Simulation summary

Compound & Space group & System & Method & Formation energy [eV per atom] & measured \\
\hline
Co(OH)Cl & P63mc & - & r2SCAN+rVV10 & -1.1 & - \\
BaY2Te4 & Pnma & - & r2SCAN+rVV10 & -1.8 & - \\
LaPdGa3 & I4mm & - & r2SCAN & -0.8 & - \\
rhombohedral BiAlO3 & - & - & r2SCAN & -2.3 & - \\
TaW2Mo2C5 & P3m1 & P3m1 order with 17% unlike pairs & PET-OMat-S (machine-learned potential) & -0.2 & - \\
PbF4 & I41/a & - & PBE & -1.8 & PbF4 (I4/mmm): formation enthalpy = -225.1 kcal/mol (single crystal, 298 K) \\
NiMo & Pm-3m & - & PBEsol & 0.3 & - \\
Li2BeIrO4 & P4/nmm & - & r2SCAN & -1.7 & - \\
Ba2RhSb2 & Ibam & - & r2SCAN+rVV10 & -0.9 & - \\
SrP & P-62m & - & r2SCAN+rVV10 & -1.3 & - \\
Sr2TaN3 & C2/c & - & r2SCAN & -1.4 & - \\
Li3Cr5Te8 & P-3m1 & - & PBE & -0.4 & - \\